DFT results

r2SCAN+rVV10 run on trigonal Be2BaP2 in P-3m1, trigonal finished: unit-cell volume (5 atoms) = 93.45 Å³